{"compound": "defect chalcopyrite Al2CdS4", "method": "r2SCANh", "net magnetic moment [μB/formula unit]": 0.00}
{"compound": "orthorhombic MnScGe", "space_group": "Pnma, #62", "method": "HSE06", "remark": "not the ground state", "net magnetic moment [μB/formula unit]": 3.93}
{"compound": "orthorhombic BiBaO3", "space_group": "Pnma, #62", "method": "PBEsol", "net magnetic moment [μB/formula unit]": 0.00}
{"compound": "tetragonal MnKP", "space_group": "P4/nmm, #129", "method": "PBE", "remark": "not the ground state", "net magnetic moment [μB/formula unit]": 1.65}
{"compound": "hexagonal InNi2Sb", "space_group": "P-6m2, #187", "method": "r2SCAN+rVV10", "net magnetic moment [μB/formula unit]": 0.00}
{"compound": "CoPbH3", "space_group": "Cmcm", "method": "rev-vdW-DF2", "remark": "doubtful", "net magnetic moment [μB/formula unit]": 0.27}
{"compound": "monoclinic Ac4AsS3", "space_group": "C2/m, #12", "method": "r²SCAN", "net magnetic moment [μB/formula unit]": 0.00}
{"compound": "tetragonal In3Ni12V", "space_group": "P4/mmm, #123", "method": "r²SCAN", "net magnetic moment [μB/formula unit]": 1.78}
{"compound": "cubic TbB6", "space_group": "Pm-3m, #221", "method": "r²SCAN", "remark": "another spin order may be lower", "net magnetic moment [μB/formula unit]": 5.71}
{"compound": "Ga3AlAs4", "space_group": "P3m1", "method": "r2SCAN+rVV10", "net magnetic moment [μB/formula unit]": 0.00}
{"compound": "monoclinic NiMnPdFe", "space_group": "C2/m, #12", "method": "HSE06", "remark": "another spin order may be lower", "net magnetic moment [μB/formula unit]": 7.02}
{"compound": "tetragonal SnBa2", "space_group": "P42/mnm, #136", "method": "r2SCAN+rVV10", "net magnetic moment [μB/formula unit]": 0.00}
{"compound": "tetragonal Ni2LaB2C", "space_group": "I4/mmm, #139", "method": "r²SCAN", "net magnetic moment [μB/formula unit]": 0.00}
{"compound": "K3Ga4Al5", "space_group": "I-4m2", "method": "r²SCAN", "net magnetic moment [μB/formula unit]": 0.00}
{"compound": "cubic AcNa3O3", "space_group": "Pm-3m, #221", "method": "r²SCAN", "net magnetic moment [μB/formula unit]": 0.00}
{"compound": "Co3Ga", "space_group": "Fm-3m", "method": "r²SCAN", "net magnetic moment [μB/formula unit]": 4.98}